First-principles data

KNaRuBr6 [P312] by r2SCAN+rVV10 shifted to the HSE06 gap → calculated absorption onset energy minus bandgap 0.07 eV, energy at which direct absorption first reaches 10 per micrometre 2.48 eV, 589 nm absorption coefficient due to k-conserving transitions 0.059 per μm, limiting efficiency of a 0.5-micrometre-thick solar cell based on the direct absorption spectrum 20.4 %
Cs3RbRu2O8 [P-3m1] by r2SCAN shifted to the HSE06 gap → calculated absorption onset energy minus bandgap 0.02 eV, energy at which direct absorption first reaches 10 per micrometre 3.59 eV, 589 nm absorption coefficient due to k-conserving transitions 0.00 per μm, limiting efficiency of a 0.5-micrometre-thick solar cell based on the direct absorption spectrum 5.2 %
Sm2DyYN4 [P2/m] by r2SCAN shifted to the HSE06 gap (remark: 4f levels left out) → calculated absorption onset energy minus bandgap 0.23 eV, energy at which direct absorption first reaches 10 per micrometre 1.15 eV, 589 nm absorption coefficient due to k-conserving transitions 22 per μm, limiting efficiency of a 0.5-micrometre-thick solar cell based on the direct absorption spectrum 22.0 %
CsNiH3 [P63/mmc] by r2SCAN shifted to the HSE06 gap → calculated absorption onset energy minus bandgap 0.05 eV, energy at which direct absorption first reaches 10 per micrometre 3.09 eV, 589 nm absorption coefficient due to k-conserving transitions 0.00 per μm, limiting efficiency of a 0.5-micrometre-thick solar cell based on the direct absorption spectrum 4.1 %
Ca2H3Br [P-3m1] by r2SCAN shifted to the HSE06 gap → calculated absorption onset energy minus bandgap 0.31 eV, energy at which direct absorption first reaches 10 per micrometre 3.15 eV, 589 nm absorption coefficient due to k-conserving transitions 0.00 per μm, limiting efficiency of a 0.5-micrometre-thick solar cell based on the direct absorption spectrum 5.5 %
CaGeF [R-3m] by r2SCAN shifted to the HSE06 gap → calculated absorption onset energy minus bandgap 0.35 eV, energy at which direct absorption first reaches 10 per micrometre 2.34 eV, 589 nm absorption coefficient due to k-conserving transitions 0.54 per μm, limiting efficiency of a 0.5-micrometre-thick solar cell based on the direct absorption spectrum 16.4 %
Na2Al2ZrS6 [C2/m] by r2SCAN shifted to the HSE06 gap → calculated absorption onset energy minus bandgap 0.36 eV, energy at which direct absorption first reaches 10 per micrometre 3.23 eV, 589 nm absorption coefficient due to k-conserving transitions 0.00 per μm, limiting efficiency of a 0.5-micrometre-thick solar cell based on the direct absorption spectrum 6.1 %
silver antimony selenide (AgSbSe2) [C2/c] by r2SCAN shifted to the HSE06 gap → calculated absorption onset energy minus bandgap 0.11 eV, energy at which direct absorption first reaches 10 per micrometre 1.31 eV, 589 nm absorption coefficient due to k-conserving transitions 30 per μm, limiting efficiency of a 0.5-micrometre-thick solar cell based on the direct absorption spectrum 9.8 %
Ba2Cu3O6 [P2/m] by r2SCAN shifted to the HSE06 gap → calculated absorption onset energy minus bandgap 0.02 eV, energy at which direct absorption first reaches 10 per micrometre 1.85 eV, limiting efficiency of a 0.5-micrometre-thick solar cell based on the direct absorption spectrum 28.3 %
CsTe2O6 [R-3m] by r2SCAN shifted to the HSE06 gap → calculated absorption onset energy minus bandgap 0.02 eV, energy at which direct absorption first reaches 10 per micrometre 1.94 eV, 589 nm absorption coefficient due to k-conserving transitions 11 per μm, limiting efficiency of a 0.5-micrometre-thick solar cell based on the direct absorption spectrum 30.7 %
K3Y2PuS6 [C2/m] by r2SCAN+rVV10 shifted to the HSE06 gap → calculated absorption onset energy minus bandgap 0.58 eV, energy at which direct absorption first reaches 10 per micrometre 4.44 eV, 589 nm absorption coefficient due to k-conserving transitions 0.00 per μm, limiting efficiency of a 0.5-micrometre-thick solar cell based on the direct absorption spectrum 3.6 %
KCo5Se8 [C2/m] by r2SCAN shifted to the HSE06 gap → calculated absorption onset energy minus bandgap 0.41 eV, energy at which direct absorption first reaches 10 per micrometre 0.98 eV, 589 nm absorption coefficient due to k-conserving transitions 55 per μm, limiting efficiency of a 0.5-micrometre-thick solar cell based on the direct absorption spectrum 12.9 %